{"compound": "PCl6", "space_group": "I4/m", "method": "r2SCAN+D4", "mass density [g/cm3]": 1.62, "energy above the lowest-energy combination of other phases [meV/atom]": 116}
{"compound": "cubic Li₆MgBr₆Cl₂", "space_group": "Fm3̄m", "method": "r²SCAN", "ΔE_f [eV per atom]": -1.8}
{"compound": "monoclinic Rb₂ScInO₄", "space_group": "P2/m", "system": "temperature: 300, carriers: electrons, doping: 19", "method": "r²SCAN", "AMSET electron mobility along the second-best axis at 300 K [cm²/(V s)]": 86, "relative contribution of polar optical phonons to electron scattering in the pure crystal at 300 K [%]": 97, "1/τ_POP (electrons, pure crystal, 300 K) [per ps]": 56.6, "electron deformation potential [eV]": 4.6, "ε_inf specified in the AMSET settings": 3.7, "DC dielectric constant specified in the AMSET settings": 14.7}
{"compound": "γ-titanium monohydride", "space_group": "P4₂/mmc", "method": "r²SCAN", "r2SCAN resistivity of a square wire of width 8 nm at 300 K [micro-ohm cm]": 22.2}
{"compound": "orthorhombic Ba₂CaF₆", "space_group": "Immm", "method": "r²SCAN", "high-frequency relative permittivity": 2.27, "lowest optical phonon frequency [cm⁻¹]": 84, "highest phonon frequency [cm⁻¹]": 395}
{"compound": "tetragonal CsLuBr₄", "space_group": "I4₁/a", "method": "PBE", "magnetic moment [Bohr magnetons per atom]": 0.0}
{"compound": "CaNiAl4", "space_group": "Cmcm", "method": "r²SCAN", "resistivity ρ at 300 K [micro-ohm cm]": 13}
{"compound": "orthorhombic RbPd₅P₃", "space_group": "Cmcm", "method": "a learned potential, Reuss's bound at 300 K, on a structure that the potential relaxed and DFT didn't", "Reuss bulk modulus at 300 K from a machine-learning interatomic potential [GPa]": 88}
{"compound": "CdSe", "space_group": "Fm-3m", "method": "rSCAN", "energy difference ΔE with respect to the zincblende phase [meV/atom]": 112.0}
{"compound": "Li2BiNbO6", "space_group": "R-3", "system": "at 2 GPa", "method": "r²SCAN", "electron band mass [m₀]": 0.63}
{"compound": "K2MoO4", "space_group": "I41/a", "method": "r²SCAN", "ΔE_f [eV per atom]": -2.2, "experiment": "K2MoO4 (C2/m): formation enthalpy -1498.7 kJ/mol (298 K)"}
{"compound": "Lu3O3ClF2", "space_group": "P-3m1", "method": "PBE", "mass density [g/cm3]": 7.73, "energy above the lowest-energy combination of other phases [meV/atom]": 24, "cohesive energy [eV per atom]": 6.37}
{"compound": "AgBiSnS3", "space_group": "Cmc21", "method": "r²SCAN", "mass density [g/cm3]": 5.37, "cohesive energy [eV per atom]": 3.20}
{"compound": "cubic Tl₂PtCl₆ (thallium hexachloroplatinate)", "space_group": "Fm3̄m", "method": "r2SCAN+rVV10", "computed Kane energy parameter of the lowest vertical band-to-band transition [eV]": 0.00, "computed offset of the absorption edge above E_g [eV]": 0.95}
{"compound": "beta-cristobalite-type germanium dioxide", "space_group": "I4̄2d", "method": "PBEsol", "G_Hill [GPa]": 16.99, "isotropic Young's modulus in the Voigt–Reuss–Hill (VRH) scheme [GPa]": 41.97, "elastic stiffness coefficient c11 [GPa]": 59.57, "elastic stiffness coefficient c12 [GPa]": -6.51, "elastic stiffness coefficient c13 [GPa]": 22.38, "experiment": "GeO2 (amorphous, vitreous): shear modulus 18.9 GPa (77 K), Young's modulus 43.3 GPa (298 K)"}
{"compound": "tetragonal Ti₂MoCo", "space_group": "P4/mmm", "method": "PBEsol", "mean atomic volume [Å³/atom]": 14}
{"compound": "Li2HgSBr2", "space_group": "Cmc21", "method": "r2SCAN+rVV10", "magnetic moment [Bohr magnetons per atom]": 0.0}
{"compound": "trigonal Zr(SO₄)₂ (zirconium sulfate)", "space_group": "P3̄m1", "method": "HSE06", "computed E_g (direct) [eV]": 5.56}
{"compound": "cubic Na₃VSe₄", "space_group": "I4̄3m", "method": "PBEsol", "harmonic mean of the directional hole effective masses [m₀]": 0.488, "G_Hill [GPa]": 3.80, "isotropic Young's modulus in the Voigt–Reuss–Hill (VRH) scheme [GPa]": 10.83, "elastic stiffness coefficient c11 [GPa]": 43.45, "elastic stiffness coefficient c12 [GPa]": 14.89}
{"compound": "rock salt cesium chloride", "space_group": "Fm3̄m", "method": "PBEsol", "bulk elastic modulus [GPa]": 15, "experiment": "CsCl (CsCl type, Pm-3m): bulk modulus 18.2 GPa"}
{"compound": "InAlN2", "space_group": "R3m", "system": "-3% biaxial strain in the (0001) plane", "method": "PBE", "electron band mass [m₀]": 0.14}
{"compound": "monoclinic MnCl₂F", "space_group": "C2/c", "method": "r2SCAN+U+rVV10", "mass density [g/cm3]": 3.06, "energy above the lowest-energy combination of other phases [meV/atom]": 18}
{"compound": "cubic perovskite BaNbO₃", "method": "linear response in r2SCAN", "electron-phonon mass enhancement parameter λ": 0.20}
{"compound": "hexagonal Hg₄I", "space_group": "P6/mmm", "method": "r2SCAN+rVV10, for the best-conducting or the mean polarisation", "energy ħω_pl of the lowest plasma resonance (highest-conductivity or mean polarisation) [eV]": 6.42}